Q: What does r²SCAN give for sodalite-type Ca4Al6O12S (I-43m)?
A: The vibrational Helmholtz energy A_vib at 50 K is 78 meV atom⁻¹, the vibrational Helmholtz energy A_vib at 100 K is 77 meV atom⁻¹, the vibrational Helmholtz energy A_vib at 200 K is 68 meV atom⁻¹, the vibrational Helmholtz energy A_vib at 298 K is 53 meV atom⁻¹, the vibrational Helmholtz energy A_vib at 600 K is -27 meV atom⁻¹ and the vibrational Helmholtz energy A_vib at 1000 K is -186 meV atom⁻¹.